Calculated properties

| Formula | Space group | System | Functional | ZPL (e⁻ capture at q = 0) [eV] | Relaxation energy E_rel (electron capture, initial charge 0) [eV] | Mean phonon energy ħω for electron capture at q = 0 [meV] | Classical barrier height Eb for radiationless electron capture at defect charge 0 [eV] | Luminescence band maximum for radiative capture of an electron by the defect with charge 0 [eV] | Photoluminescence linewidth at 300 K for recombination of a conduction-band electron with the defect in charge state 0 [eV] |
|---|---|---|---|---|---|---|---|---|---|
| zinc carbodiimide | I-42d, No. 122 | N_Zn | DD-RSH-CAM | 4.18 | 0.71 | 56 | 4.20 | 3.46 | 0.53 |